Simulation summary

chalcopyrite BeSnAs2 (I-42d) was studied in HSE, where its computed bandgap equals 1.34 eV.
BaTi2SnO6 (P4/mmm) was studied in PBE0, where its computed bandgap equals 2.69 eV.